compound, space group, method, remark, net magnetization [μB per atom]
Ba2NiF6, I4/mmm, mBEEF, -, 0.22
Sb₃Te₂S₂, C2/m, r2SCAN+rVV10, -, 0.00
Fe3Co4Zn, P4/mmm, r²SCAN, -, 1.82
BaNi₅As₂, Immm, r²SCAN, -, 0.13
Rb₂PbU₃S₈, R3m, r2SCAN+rVV10, -, 0.43
CaCoAuP, P4/nmm, r²SCAN, -, 0.00
Ca2AgWO6, P1, r²SCAN, -, 0.00
ZnMn2O6, P-31m, r2SCAN+U, -, 0.44
Ti₆O₂N, P3̄1m, r²SCAN, -, 0.00
LaNi₂Au₃Sb₄, Cm, r2SCAN+rVV10, -, 0.00
MnAu₈Al₂, P1̄, r²SCAN, -, 0.42
cesium manganate(VI), Pnma, r2SCAN+U, the magnetic order is undecided, 0.14
ZrTi₆N₇, R3̄, r²SCAN, -, 0.00
LaFeGe₂O₇, P2₁/c, r2SCAN+U, -, 0.00
Cs₂MnVS₄, Fddd, r2SCAN+rVV10, -, 0.50
RbTl₂VBr₆, R3̄, r2SCAN+U+rVV10, -, 0.20